{"formula": "NbVO4", "sg": "Cmmm", "xc": "PBE", "unit cell volume [Å³]": 133.8, "number of formula units Z": 2}
{"formula": "Li4TcO5", "sg": "I4/m", "xc": "r²SCAN", "volume of the conventional unit cell (Z = 2) [Å³]": 169.6}
{"formula": "Si3Ge7", "sg": "R3m", "xc": "GFN1-xTB (tight binding)", "unit cell volume (hexagonal axes) [Å³]": 708.6, "number of atoms in the cell": 30, "volume per atom [Å³]": 23.62}
{"formula": "MgCu", "sg": "P4/mmm", "xc": "PBEsol", "cell volume V (Z = 1) [Å³]": 30.07}
{"formula": "NbCoLaBaO6", "sg": "P1", "xc": "r²SCAN+U", "volume of the conventional unit cell [Å³]": 132.3, "number of formula units Z": 1}
{"formula": "Rh", "sg": "Fm-3m", "xc": "SCAN", "volume of the conventional unit cell (4 atoms) [Å³]": 54.28}
{"formula": "Ta6CuGe", "sg": "Pm-3", "xc": "r²SCAN", "unit-cell volume (8 atoms) [Å³]": 134.6}
{"formula": "In6ScY", "sg": "P4/mmm", "xc": "revTPSS", "cell volume V (Z = 1) [Å³]": 185.7}